- SrIrCuGe2 (space group I-4m2): DFT-r2SCAN electron occupation of the 4p subshell per germanium atom 3.2, band center ε_4p − E_F of occupied Ge states -3.46 eV
- Rb3ZnMn2F9 (space group P-3m1): r²SCAN+U electron occupation of the 2p subshell per fluorine atom 5.8, DOS-weighted average of E − E_VBM over occupied F 2p states -3.83 eV
- Ti₃Rh₄In (space group R3̄m): DFT-r2SCAN electron occupation of the 3d subshell per titanium atom 2.7, band center ε_3d − E_F of occupied Ti states -2.87 eV, electron occupation of the 4d subshell per rhodium atom 8.3, band center ε_4d − E_F of occupied Rh states -3.31 eV, electron occupation of the 5s subshell per indium atom 1.2, band center ε_5s − E_F of occupied In states -6.56 eV
- Sr3PdCu3 (space group C2/m): DFT-r2SCAN electron occupation of the 4d subshell per palladium atom 9.7, band center ε_4d − E_F of occupied Pd states -2.84 eV, electron occupation of the 3d subshell per copper atom 9.9, band center ε_3d − E_F of occupied Cu states -2.82 eV
- CeNpN₃ (space group Pnma): DFT-r2SCAN electron occupation of the 5f subshell per neptunium atom 3.8, band center ε_5f − E_F of occupied Np states -2.25 eV, electron occupation of the 2p subshell per nitrogen atom 3.7, band center ε_2p − E_F of occupied N states -3.28 eV
- C₁₅H₁₈N₄ (space group P1̄): r²SCAN+rVV10 electron occupation of the 2p subshell per carbon atom 2.9, DOS-weighted average of E − E_VBM over occupied C 2p states -4.44 eV, electron occupation of the 1s subshell per hydrogen atom 0.7, DOS-weighted average of E − E_VBM over occupied H 1s states -4.68 eV, electron occupation of the 2p subshell per nitrogen atom 3.2, DOS-weighted average of E − E_VBM over occupied N 2p states -4.56 eV
- Er2CdGe2 (space group P4/mbm): DFT-r2SCAN electron occupation of the 5d subshell per erbium atom 2.3, band center ε_5d − E_F of occupied Er states -2.52 eV, electron occupation of the 4d subshell per cadmium atom 9.9, band center ε_4d − E_F of occupied Cd states -9.28 eV, electron occupation of the 4s subshell per germanium atom 1.4, band center ε_4s − E_F of occupied Ge states -9.08 eV
- Hf2ZrNiPd3As4 (space group Pm): DFT-r2SCAN electron occupation of the 5d subshell per hafnium atom 3.0, band center ε_5d − E_F of occupied Hf states -3.22 eV, electron occupation of the 4d subshell per zirconium atom 3.1, band center ε_4d − E_F of occupied Zr states -3.08 eV, electron occupation of the 3d subshell per nickel atom 8.9, band center ε_3d − E_F of occupied Ni states -2.05 eV
- AuSb (space group Fm-3m): DFT-r2SCAN electron occupation of the 5d subshell per gold atom 9.6, band center ε_5d − E_F of occupied Au states -4.88 eV, electron occupation of the 5s subshell per antimony atom 1.9, band center ε_5s − E_F of occupied Sb states -9.31 eV, electron occupation of the 5p subshell per antimony atom 3.4, band center ε_5p − E_F of occupied Sb states -3.48 eV
- Mg3Ag4Zn2 (space group C2/m): DFT-r2SCAN electron occupation of the 4d subshell per silver atom 9.9, band center ε_4d − E_F of occupied Ag states -5.40 eV, electron occupation of the 3d subshell per zinc atom 10, band center ε_3d − E_F of occupied Zn states -7.60 eV
- BiCm3Sn4O14 (space group R-3m): DFT-r2SCAN electron occupation of the 6s subshell per bismuth atom 1.9, DOS-weighted average of E − E_VBM over occupied Bi 6s states -8.66 eV, electron occupation of the 6p subshell per bismuth atom 1.2, DOS-weighted average of E − E_VBM over occupied Bi 6p states -4.32 eV, Cm 6d orbital occupancy per atom 1.1, centroid of the occupied Cm 6d PDOS (VBM set to zero) -3.47 eV
- Sr2Cu2O5 (space group Ima2): DFT-r2SCAN electron occupation of the 3d subshell per copper atom 9.0, band center ε_3d − E_F of occupied Cu states -3.17 eV, electron occupation of the 2p subshell per oxygen atom 5.1, band center ε_2p − E_F of occupied O states -2.51 eV